We ran r²SCAN+rVV10 on Ga2B2N3Sb in R3m, no. 160 and found that its unit cell volume (hexagonal axes, Z = 3) is 277.4 Å³. When Ba4Si2Te7S in Pm, no. 6 is calculated with r2SCAN meta-GGA, the unit cell volume is 532.6 Å³ and the number of atoms in the cell is 14.